DFT results

According to r²SCAN+rVV10, orthorhombic HfGeF8 (Cccm, No. 66) has a unit cell volume (40 atoms) of 531.2 Å³ and a volume per atom of 13.28 Å³.
According to PW91, SiSn (P63mc) has a unit cell volume of 113.3 Å³ and a number of atoms in the cell of 4.
At the PET-OMAD-S (machine-learned potential) level, Mg2GeSiN4 (Pc) shows a volume of the unit cell (16 atoms) of 179.5 Å³.
At the DFT-PBEsol level, tetragonal W5NbTa2 (I4/mmm, No. 139) shows a conventional cell volume of 260.4 Å³ and a number of formula units Z of 2.
According to rev-vdW-DF2, monoclinic CdMg2GeS4 (Cm, No. 8) has a unit-cell volume (16 atoms) of 304.5 Å³ and a volume per atom of 19.03 Å³.
According to DFT (r2SCAN), rhombohedral Ga3In5Sr3BaGe15 (R3, No. 146) has a volume of the conventional unit cell (hexagonal axes) of 4095 Å³ and a number of atoms in the cell of 162.
According to DFT (LDA), trigonal ScAuTe2 (P-3m1, No. 164) has a unit cell volume of 96.01 Å³ and a number of formula units Z of 1.
According to r²SCAN+D3(BJ), In4GaN5 (R-3m) has a conventional cell volume (hexagonal axes, 30 atoms) of 355.2 Å³ and a volume per atom of 11.84 Å³.
According to DFT (r2SCAN), Ti8Ta5N15 (P-1) has a volume of the unit cell (Z = 1) of 290.1 Å³.
According to PET-OMAD-S (machine-learned potential), tetragonal STO (I4/mcm, No. 140) has a conventional cell volume of 235.0 Å³ and a number of atoms in the cell of 20.
According to DFT (r2SCAN), tetragonal ordered ZnS0.5Se0.5 (P-4m2, No. 115) has a unit cell volume (4 atoms) of 84.32 Å³ and a volume per atom of 21.08 Å³.
According to DFT (r2SCAN), orthorhombic ZnCo7B4 (Amm2, No. 38) has a volume of the unit cell of 210.5 Å³, a number of formula units Z of 2 and a volume per atom of 8.770 Å³.
According to r²SCAN+rVV10, rhombohedral SiC (silicon carbide) (R-3m, No. 166) has a volume of the conventional unit cell (hexagonal axes, 12 atoms) of 131.0 Å³.
According to r²SCAN+D4, triclinic CH4O2Se (P-1, No. 2) has a cell volume V of 163.5 Å³, a number of atoms in the cell of 16 and a volume per atom of 10.22 Å³.
According to HISS+SOC, In5P2As2Sb (Cm) has a unit cell volume of 557.6 Å³, a number of formula units Z of 2 and a volume per atom of 27.88 Å³.
At the PET-MAD-S 1.6 (machine-learned potential) level, Sr3Zn3SeTeS4 (C2) shows a cell volume of 1175 Å³ and a number of atoms in the cell of 48.
According to HISS, tetragonal Cu2YSi2 (I4/mmm, No. 139) has a unit cell volume of 156.2 Å³, a number of atoms in the cell of 10 and a volume per atom of 15.62 Å³.
At the DFT (LDA) level, CdGeN2 (P3m1) shows a unit cell volume (Z = 1) of 53.01 Å³.
At the r²SCAN+rVV10 level, triclinic AgCuAsP3 (P-1, No. 2) shows a volume of the unit cell (12 atoms) of 214.3 Å³.
At the DFT-PBEsol level, cubic RbKSe (F-43m, No. 216) shows a unit cell volume (12 atoms) of 470.7 Å³.
According to DFT (LDA), tetragonal MnBaGe (P4/nmm, No. 129) (remark: doubtful: this method may have relaxed the cell to another structure than the given one) has a unit cell volume (Z = 2) of 155.7 Å³ and a volume per atom of 25.95 Å³.
At the PET-MAD-S 1.6 (machine-learned potential) level, monoclinic Al5In2AsP6 (Cm, No. 8) shows a conventional cell volume (Z = 2) of 622.3 Å³.
According to DFT (r2SCAN), orthorhombic Be4SrO5 (Pnna, No. 52) has a unit cell volume (Z = 4) of 365.6 Å³.
According to DFT (r2SCAN), orthorhombic Al4InZn3La2 (Amm2, No. 38) has a conventional cell volume of 415.4 Å³ and a number of formula units Z of 2.
At the EAM (force field) level, Ta5W2 (C2/m) shows a cell volume V (14 atoms) of 242.3 Å³.
At the DFT (r2SCAN) level, Chevrel-phase Mo6LuSe8 shows a volume of the conventional unit cell (hexagonal axes) of 916.2 Å³, a number of atoms in the cell of 45 and a volume per atom of 20.36 Å³.
According to r²SCAN+SOC, LiRaAgAs2 (I-4m2) has a cell volume (10 atoms) of 236.7 Å³ and a volume per atom of 23.67 Å³.
At the RPBE level, trigonal Ga2NSb (P3m1, No. 156) shows a unit cell volume of 82.53 Å³, a number of formula units Z of 1 and a volume per atom of 20.63 Å³.
According to hybrid DFT (HSE06), monoclinic MoTa (C2/m, No. 12) has a unit cell volume (Z = 6) of 199.4 Å³.
At the DFT (r2SCAN) level, tetragonal Y2LiSi2 (P4/mbm, No. 127) shows a unit-cell volume of 215.9 Å³ and a number of formula units Z of 2.
According to MACE-MPA-0 (machine-learned potential), trigonal SnSr2Te3 (P-3m1, No. 164) has a volume of the unit cell of 219.2 Å³ and a number of atoms in the cell of 6.
According to DFT (r2SCAN), hexagonal AgNa3C2O6 (P-6m2, No. 187) has a cell volume of 145.1 Å³, a number of formula units Z of 1 and a volume per atom of 12.09 Å³.